Ge₇Si (P-43m); r2SCAN; unit cell volume 179.6 Å³; number of atoms in the cell 8; volume per atom 22.45 Å³
Ba₂SrNSb (P4/mmm); HISS+SOC; cell volume V 157.2 Å³; number of formula units Z 1; volume per atom 31.45 Å³